r2SCAN+rVV10 gives strontium calcium arsenide (Sr₂CaAs₂) in Ibam an rms vibrational amplitude of Sr in the a direction at 298 K of 0.116 Å, a b-axis RMS displacement of Sr at 298 K of 0.106 Å, an rms displacement of Sr along c at 298 K of 0.145 Å, an rms vibrational amplitude of Ca in the a direction at 298 K of 0.103 Å, a b-axis RMS displacement of Ca at 298 K of 0.142 Å and an rms displacement of Ca along c at 298 K of 0.095 Å.

r2SCAN+rVV10 predicts that copper gold aluminum telluride (CuAuAl₂Te₄) in I-4 has an rms displacement of Cu along c at 298 K of 0.137 Å, an rms displacement of Cu perpendicular to c at 298 K of 0.137 Å, an rms displacement of Au along c at 298 K of 0.163 Å, an rms displacement of Au perpendicular to c at 298 K of 0.172 Å, an rms displacement of Al along c at 298 K of 0.109 Å and an rms displacement of Al perpendicular to c at 298 K of 0.112 Å.

r2SCAN gives Ni₂GeSi in P2₁/m an rms vibrational amplitude of Si in the a direction at 298 K of 0.071 Å, a b-axis RMS displacement of Si at 298 K of 0.072 Å and an rms displacement of Si along c at 298 K of 0.074 Å.

r2SCAN gives Al2SnO4F2 in Pnma an rms vibrational amplitude of O in the a direction at 298 K of 0.076 Å, a b-axis RMS displacement of O at 298 K of 0.070 Å, an rms displacement of O along c at 298 K of 0.080 Å, an rms vibrational amplitude of F in the a direction at 298 K of 0.089 Å, a b-axis RMS displacement of F at 298 K of 0.088 Å and an rms displacement of F along c at 298 K of 0.093 Å.

r2SCAN gives CuGd₃GeS₇ in P6₃ an rms displacement of S along c at 298 K of 0.093 Å and an rms displacement of S perpendicular to c at 298 K of 0.086 Å.

r2SCAN gives sodium thallium oxide (Na₃TlO₂) in Pnma an rms vibrational amplitude of Na in the a direction at 298 K of 0.118 Å, a b-axis RMS displacement of Na at 298 K of 0.120 Å, an rms displacement of Na along c at 298 K of 0.123 Å, an rms vibrational amplitude of Tl in the a direction at 298 K of 0.099 Å, a b-axis RMS displacement of Tl at 298 K of 0.099 Å and an rms displacement of Tl along c at 298 K of 0.089 Å.

r2SCAN predicts that Zn₄SeS₃ in R3m has an rms displacement of Zn along c at 298 K of 0.105 Å, an rms displacement of Zn perpendicular to c at 298 K of 0.106 Å, an rms displacement of Se along c at 298 K of 0.093 Å, an rms displacement of Se perpendicular to c at 298 K of 0.095 Å, an rms displacement of S along c at 298 K of 0.091 Å and an rms displacement of S perpendicular to c at 298 K of 0.091 Å.

r2SCAN+rVV10 gives sodium thallium bromide (Na₃TlBr₆) in P2₁/c an rms vibrational amplitude of Na in the a direction at 298 K of 0.203 Å, a b-axis RMS displacement of Na at 298 K of 0.172 Å, an rms displacement of Na along c at 298 K of 0.241 Å, an rms vibrational amplitude of Tl in the a direction at 298 K of 0.147 Å, a b-axis RMS displacement of Tl at 298 K of 0.135 Å and an rms displacement of Tl along c at 298 K of 0.149 Å.